[AMSET without the carriers' screening of phonons (r2SCAN's bands fitted to HSE06's, with spin-orbit coupling)] silicon telluride (Si₂Te₃) in C2/m, #12, temperature: 900, bands: hse06, carriers: electrons, doping: 19: n-type Seebeck coefficient S (10¹⁹ cm⁻³, 900 K, AMSET) = -571 μV K⁻¹, peak n-type thermoelectric power factor S²σ at 900 K from AMSET = 21.0 μW/(cm K²), peak n-type thermoelectric power factor S²σ at 900 K along the most favorable axis, from AMSET = 33.6 μW/(cm K²), best-to-worst-axis S²σ ratio at 900 K from AMSET, at the electron concentration that maximizes the best-axis S²σ = 7.8, peak n-type ZT at 900 K with an assumed lattice thermal conductivity = 1.20
[AMSET without the carriers' screening of phonons (r2SCAN's bands fitted to HSE06's, with spin-orbit coupling)] AgScTe2 in R3m, temperature: 900, bands: hse06, carriers: electrons, doping: 19: n-type Seebeck coefficient S (10¹⁹ cm⁻³, 900 K, AMSET) = -470 μV K⁻¹, peak n-type thermoelectric power factor S²σ at 900 K from AMSET = 25.8 μW/(cm K²), peak n-type thermoelectric power factor S²σ at 900 K along the most favorable axis, from AMSET = 34.3 μW/(cm K²), best-to-worst-axis S²σ ratio at 900 K from AMSET, at the electron concentration that maximizes the best-axis S²σ = 3.9, peak n-type ZT at 900 K with an assumed lattice thermal conductivity = 1.25